Simulation summary

DFT-r2SCAN run on IrAl4 (space group No. 166) finished: lowest optical phonon frequency at Γ (imaginary shown as negative) = 92.01 cm⁻¹
DFT-r2SCAN run on LaY2NC2 (space group No. 164), -2% biaxial strain in the (0001) plane finished: lowest optical phonon frequency at Γ (imaginary shown as negative) = 104.0 cm⁻¹
MACE-MPA-0 (machine-learned potential) run on BaCd3Te4 (space group No. 123) finished: lowest optical phonon frequency at Γ (imaginary shown as negative) = -73.63 cm⁻¹
DFT-HSE06 run on CdPb3S3Se (space group No. 160), on the lattice of MgPb3S3Se finished: lowest optical phonon frequency at Γ (imaginary shown as negative) = 39.83 cm⁻¹
DFT-PBEsol run on YPdSn (space group No. 189) finished: lowest optical phonon frequency at Γ (imaginary shown as negative) = 95.46 cm⁻¹
DFT-r2SCAN run on AgInSn2 (space group No. 123) finished: lowest optical phonon frequency at Γ (imaginary shown as negative) = 24.04 cm⁻¹
SevenNet-l3i5 (machine-learned potential) run on LiAg4F5 (space group No. 87) finished: lowest optical phonon frequency at Γ (imaginary shown as negative) = -162.8 cm⁻¹
r2SCAN+rVV10 run on Sn4Se5Te3 (space group No. 156) finished: lowest optical phonon frequency at Γ (imaginary shown as negative) = -69.48 cm⁻¹
DFT-r2SCAN run on Ba3S2Te (space group P-3m1), on the lattice of Pb3S2Te finished: lowest optical phonon frequency at Γ (imaginary shown as negative) = 88.67 cm⁻¹
DFT-PBEsol run on Be2Zn3S3Se2 (space group R3m) finished: lowest optical phonon frequency at Γ (imaginary shown as negative) = 47.12 cm⁻¹, mean clamped-ion dielectric constant = 6.192, directionally averaged lattice thermal conductivity κL at 300 K = 18.32 W/mK, κ_lat ⊥ c at 300 K = 21.44 W/mK, average κL at 300 K (isotopically pure) = 19.67 W/mK, directionally averaged long-wavelength refractive index = 2.488
PET-OMAD-S (machine-learned potential) run on PbHgSTe (space group No. 25) finished: lowest optical phonon frequency at Γ (imaginary shown as negative) = -29.08 cm⁻¹
DFT-HSE06 run on alpha-WC, +1.5% biaxial strain in the (11-20) plane finished: lowest optical phonon frequency at Γ (imaginary shown as negative) = 545.5 cm⁻¹